DFT results

## orthorhombic C3NbSi2 (Imm2), (100) slab, 9.4-Å-thick slab
HSE06 results
D(E) averaged from about 0.2 eV below to about 0.2 eV above EF: 0.214 states/eV per atom